Calculated properties

At the r²SCAN with HSE06 band edges level, a S-on-F antisite defect in TbSF in P4/nmm (in the growth that favours it most) shows a formation energy with Fermi level in mid gap of 1.81 eV.
According to r²SCAN with HSE06 band edges, Ca on the K site in rock-salt potassium hydride (in equilibrium with the phases into which the crystal would decompose) has a formation energy with Fermi level in mid gap of -0.44 eV.
According to r²SCAN with HSE06 band edges, Al on Si's site in alpha-Si3N4 in P31c (site 6c at 0.09 0.83 0.29, in the growth that favours it most) (remark: further charges may be stable) has a formation energy with Fermi level in mid gap of 0.02 eV.
According to r²SCAN+rVV10 with HSE06 band edges, Bi on Al's site in Al2BiSb in I-42d (in the growth that favours it most) (remark: further charges may be stable) has a formation energy with Fermi level in mid gap of 1.47 eV.
At the r²SCAN with HSE06 band edges level, interstitial H in In2SnO5 in Cmcm (in the growth that favours it most) shows a formation energy with Fermi level in mid gap of -0.84 eV.
At the r²SCAN+rVV10 with HSE06 band edges level, a Sb-on-Ga antisite defect in Ga7AlSb8 in F-43m (site 4a at 0 0 0, in the growth that favours it most) (remark: further charges may be stable) shows a formation energy with Fermi level in mid gap of 1.52 eV.
According to r²SCAN with HSE06 band edges, interstitial H in Ba2SrSeO6 in Fm-3m (in the growth that favours it most) (remark: further charges may be stable) has a formation energy with Fermi level in mid gap of 1.81 eV.
According to r²SCAN with HSE06 band edges, Al on Ga's site in Ga7AlO12 in P-1 (site 2i at 0.09 0.09 0.7, in the growth that favours it most) has a formation energy with Fermi level in mid gap of 0.00 eV.
At the r²SCAN with HSE06 band edges level, Mn on the Li site in lithiowodginite (LiTa3O8) (in the growth that favours it most) (remark: further charges may be stable) shows a formation energy with Fermi level in mid gap of -1.92 eV.
According to r²SCAN with HSE06 band edges, the N vacancy in BaSi7N10 in Pc (site 2a at 0.22 0.16 0.34, in the growth that favours it most) (remark: further charges may be stable) has a formation energy with Fermi level in mid gap of 2.13 eV.
At the r²SCAN with HSE06 band edges level, Nd on Sc's site in ScAlN2 in Pmc21 (in the growth that favours it most) shows a formation energy with Fermi level in mid gap of 0.74 eV.
According to r²SCAN+rVV10 with HSE06 band edges, Cu on In's site in CuIn3P2Te2 in P-4m2 (site 1d at 0 0 0.5, in the growth that favours it most) (remark: further charges may be stable) has a formation energy with Fermi level in mid gap of 0.86 eV.
At the r²SCAN with HSE06 band edges level, the Ag vacancy in Ag2BeSiSe4 in I-4 (site 2c at 0 0.5 0.25, in the growth that favours it most) shows a formation energy with Fermi level in mid gap of -0.22 eV.
According to r²SCAN+rVV10 with HSE06 band edges, N on the Te site in Mg2Cd2TeSe3 in C2 (in the growth that favours it most) (remark: further charges may be stable) has a formation energy with Fermi level in mid gap of 2.31 eV.
At the r²SCAN with HSE06 band edges level, the N self-interstitial in Ca3BN3 in P4/mmm (in the growth that favours it most) shows a formation energy with Fermi level in mid gap of 1.83 eV.
According to r²SCAN+rVV10 with HSE06 band edges, Al on the Ge site in high-temperature germanium diselenide (site 4e at 0.33 0.69 0.23, in the growth that favours it most) has a formation energy with Fermi level in mid gap of 0.21 eV.
According to r²SCAN with HSE06 band edges, the O vacancy in Mg2ZnO3 in Cmc21 (site 4a at 0 0.33 0.89, in the growth that favours it most) (remark: further charges may be stable) has a formation energy with Fermi level in mid gap of 1.76 eV.
According to r²SCAN with HSE06 band edges, Sb on Sn's site in Sr2Sn in Pnma (in the growth that favours it most) has a formation energy with Fermi level in mid gap of -0.09 eV.
According to r²SCAN with HSE06 band edges, F on the O site in Ba3ZnPtO6 in R-3c (in the growth that favours it most) has a formation energy with Fermi level in mid gap of 1.89 eV.
According to r²SCAN+rVV10 with HSE06 band edges, interstitial Cd in CdZnSe2 in P3m1 (in the growth that favours it most) (remark: further charges may be stable) has a formation energy with Fermi level in mid gap of 1.12 eV.
At the r²SCAN with HSE06 band edges level, Ni on the Zn site in Dy2ZnS4 in Pnma (in the growth that favours it most) shows a formation energy with Fermi level in mid gap of 0.34 eV.
At the r²SCAN with HSE06 band edges level, Al on the Mg site in Mg2Zn3SeS4 in I-4m2 (in the growth that favours it most) shows a formation energy with Fermi level in mid gap of -0.43 eV.
At the r²SCAN with HSE06 band edges level, Cl on the O site in Hf3TiO8 in P-1 (site 2i at 0.43 0.66 0.92, in the growth that favours it most) (remark: further charges may be stable) shows a formation energy with Fermi level in mid gap of 1.39 eV.
According to r²SCAN+rVV10 with HSE06 band edges, Te on the Bi site in SrMg2Bi2 in P-3m1 (in the growth that favours it most) has a formation energy with Fermi level in mid gap of 0.26 eV.